First-principles data

DFT (r2SCAN) predicts that ZnSiP2 in Pna21 (+1.5% uniaxial strain along [100]) has an energy at which optical absorption first reaches 10 per micrometre of 2.927 eV, a R(589 nm) of 30.94 %, a refractive index at a wavelength of 589 nm of 3.507, a 589 nm extinction coefficient of 0.003, a refractive index at a wavelength of 193 nm of 1.710 and a 193 nm extinction coefficient of 2.723. When unstrained ZnSiP2 (I-42d) is measured, the refractive index is 3.31 (at 600 nm, in the basal plane, 300 K).